Calculated properties

crystal	space group	functional	result
lithium lanthanum bismuth oxide (LiLaBi2O7)	#119	DFT (LDA)	unit cell volume (22 atoms) 318.8 Å³; volume per atom 14.49 Å³
ZrSeTe	#156	r2SCAN+rVV10	unit cell volume 254.8 Å³; number of atoms in the cell 9; volume per atom 28.31 Å³
cesium sodium lithium antimonide (CsNaLiSb)	#11	DFT-PBEsol	unit cell volume (Z = 2) 297.3 Å³
sodium lithium silver iodide (NaLi2AgI4)	#121	DFT-PBEsol	unit cell volume (16 atoms) 563.3 Å³
Ag3SO4F	P-43m	hybrid DFT (HSE06)	unit cell volume 128.4 Å³; number of formula units Z 1; volume per atom 14.27 Å³
Fe7Co intermetallic	#65	MEAM (force field)	unit cell volume 186.4 Å³; number of atoms in the cell 16
In5P2As3	R3m	PET-MAD-S 1.6 (machine-learned potential)	unit cell volume (hexagonal axes) 819.2 Å³; number of atoms in the cell 30
titanium copper silver fluoride (TiCuAgF8)	#156	DFT (r2SCAN)	unit cell volume 141.5 Å³; number of formula units Z 1